Simulation summary

Calculations on LiAlSiI6Br2 (space group P213) with DFT (r2SCAN) yield a total magnetic moment of 0.00 μB per formula unit. With r2SCAN+rVV10, we obtain for K6Hf2TiTe6Cl3 (space group P-31m) (remark: the magnetic order is undecided) a total magnetic moment of 0.00 μB per formula unit. With DFT (r2SCAN), we obtain for MnFe2Pt4Ni5 (space group P4mm) (remark: another spin order may be lower) a total magnetic moment of 15.53 μB per formula unit. With DFT (r2SCAN), we obtain for V14MoIr (space group P4/mmm) a total magnetic moment of 1.73 μB per formula unit. With DFT (r2SCAN), we obtain for Mo4O7 (space group P-1) a total magnetic moment of 0.00 μB per formula unit. Calculations on La3Mg2Ag4As6 (space group P31m) with DFT (r2SCAN) yield a total magnetic moment of 0.00 μB per formula unit. With DFT (LDA), we obtain for La2Fe4AsPN2 (space group Amm2) (remark: another spin order may be lower) a total magnetic moment of 8.26 μB per formula unit. Calculations on La15ScSi24O72 (space group P1) with DFT (r2SCAN) yield a total magnetic moment of 0.00 μB per formula unit. Calculations on cubic pyrochlore Cd2Re2O7 with DFT (LDA) yield a total magnetic moment of 0.35 μB per formula unit. Calculations on Y2Be2O5 (space group P-1) with PBE0 yield a total magnetic moment of 0.00 μB per formula unit. With rSCAN, we obtain for HfTi2VSe8 (space group P2) (remark: another spin order may be lower) a total magnetic moment of 1.03 μB per formula unit. Calculations on W3O5(PO4)2 (space group P2_1/c) with r2SCAN+rVV10 (remark: the magnetic order is undecided) yield a total magnetic moment of 1.37 μB per formula unit. Calculations on ZnP2S6 (space group I-42d) with DFT (r2SCAN) yield a total magnetic moment of 0.00 μB per formula unit. With DFT (r2SCAN), we obtain for Ba2S3 (space group I4_1md) a total magnetic moment of 0.00 μB per formula unit. Calculations on KBaSn4 (space group P-3m1) with DFT (r2SCAN) yield a total magnetic moment of 0.00 μB per formula unit. Calculations on CsLuSe2 (space group R-3m) with DFT (r2SCAN) yield a total magnetic moment of 0.00 μB per formula unit. With HSE03, we obtain for K2NiO2 (space group I4/mmm) (remark: other calculations of this phase find no net moment) a total magnetic moment of 2.0 μB per formula unit. With DFT (r2SCAN), we obtain for YCo2B4 (space group Immm) a total magnetic moment of 0.00 μB per formula unit. With r2SCAN+rVV10, we obtain for MgCd2Sb6 (space group F222) a total magnetic moment of 0.00 μB per formula unit. With r2SCAN+rVV10, we obtain for CaVP2Se6 (space group R3) (remark: the magnetic order is undecided) a total magnetic moment of 3.0 μB per formula unit. With r2SCANh, we obtain for BaThTe3 (space group Pnma) a total magnetic moment of 0.00 μB per formula unit. With DFT (r2SCAN), we obtain for CaPt3P (space group P4/nmm) a total magnetic moment of 0.00 μB per formula unit. With DFT-PBE, we obtain for MnCoS (space group F-43m) (remark: another spin order may be lower) a total magnetic moment of 4.00 μB per formula unit. Calculations on CsHf3N4 (space group R-3m) with DFT (r2SCAN) yield a total magnetic moment of 0.00 μB per formula unit.